Calculated properties

| Formula | Symmetry | Case | Functional | Longest distance from C to its first shell of neighbours [Å] | Change in volume [%] |
|---|---|---|---|---|---|
| C2H9N11O8 | C2/c, #15 | at 2 GPa | r²SCAN+D3(BJ) | 1.367 | -6.634 |